crystal, space group, method, result
SnSc2LiO, P4/mmm, r²SCAN, E_above_hull 9 meV atom⁻¹; E_coh per atom 4.84 eV atom⁻¹; total density of states (TDOS) at E_F 0.36 per eV per atom; bare Sommerfeld coefficient 4.20 mJ/(mol K²); crystallographic density D_x 4.74 g/cm3; formation energy with SOC -1.694 eV atom⁻¹
ZrCoNiZn, F-43m, r²SCAN, E_above_hull 21 meV atom⁻¹; E_coh per atom 4.46 eV atom⁻¹; total density of states (TDOS) at E_F 0.41 per eV per atom; bare Sommerfeld coefficient 3.84 mJ/(mol K²); crystallographic density D_x 8.18 g/cm3
Pd3NiTi3, C2/m, r²SCAN, E_above_hull 91 meV atom⁻¹; E_coh per atom 4.89 eV atom⁻¹; total density of states (TDOS) at E_F 0.78 per eV per atom; bare Sommerfeld coefficient 12.81 mJ/(mol K²); crystallographic density D_x 8.24 g/cm3
Co4RhPt, Cmcm, r²SCAN, E_above_hull 41 meV atom⁻¹; E_coh per atom 5.05 eV atom⁻¹; total density of states (TDOS) at E_F 0.71 per eV per atom; bare Sommerfeld coefficient 10.02 mJ/(mol K²); crystallographic density D_x 11.92 g/cm3; formation energy with SOC -0.043 eV atom⁻¹
Fe7Y3B2, R-3m, r²SCAN, E_above_hull 52 meV atom⁻¹; E_coh per atom 4.91 eV atom⁻¹; total density of states (TDOS) at E_F 0.32 per eV per atom; bare Sommerfeld coefficient 9.0 mJ/(mol K²); crystallographic density D_x 6.62 g/cm3
Zn6MgY5, Immm, r²SCAN, E_above_hull 33 meV atom⁻¹; E_coh per atom 2.95 eV atom⁻¹; total density of states (TDOS) at E_F 0.58 per eV per atom; bare Sommerfeld coefficient 16.3 mJ/(mol K²); crystallographic density D_x 5.47 g/cm3
ScMnBa2Te5, Cmc21, r2SCAN+rVV10, E_above_hull 48 meV atom⁻¹; E_coh per atom 4.18 eV atom⁻¹; total density of states (TDOS) at E_F 0.27 per eV per atom; bare Sommerfeld coefficient 5.67 mJ/(mol K²); crystallographic density D_x 5.51 g/cm3; formation energy with SOC -1.441 eV atom⁻¹
Al2TaTi, P4/mmm, r²SCAN, E_above_hull 32 meV atom⁻¹; E_coh per atom 5.32 eV atom⁻¹; total density of states (TDOS) at E_F 0.53 per eV per atom; bare Sommerfeld coefficient 4.96 mJ/(mol K²); crystallographic density D_x 7.25 g/cm3; formation energy with SOC -0.366 eV atom⁻¹
PdNiY2, P21/m, r²SCAN, E_above_hull 11 meV atom⁻¹; E_coh per atom 4.88 eV atom⁻¹; total density of states (TDOS) at E_F 0.70 per eV per atom; bare Sommerfeld coefficient 6.64 mJ/(mol K²); crystallographic density D_x 6.73 g/cm3
CuPd12La4, Im-3m, r²SCAN, E_above_hull 0.0 meV atom⁻¹; E_coh per atom 4.84 eV atom⁻¹; total density of states (TDOS) at E_F 0.22 per eV per atom; bare Sommerfeld coefficient 9.0 mJ/(mol K²); crystallographic density D_x 10.01 g/cm3
Ni2TaTi3, P4/mmm, r²SCAN, E_above_hull 60 meV atom⁻¹; E_coh per atom 5.43 eV atom⁻¹; total density of states (TDOS) at E_F 1.09 per eV per atom; bare Sommerfeld coefficient 15.36 mJ/(mol K²); crystallographic density D_x 8.27 g/cm3; formation energy with SOC -0.219 eV atom⁻¹
BiNi2Te, P-6m2, r²SCAN, E_above_hull 34 meV atom⁻¹; E_coh per atom 3.55 eV atom⁻¹; total density of states (TDOS) at E_F 0.63 per eV per atom; bare Sommerfeld coefficient 6.00 mJ/(mol K²); crystallographic density D_x 10.07 g/cm3; formation energy with SOC -0.051 eV atom⁻¹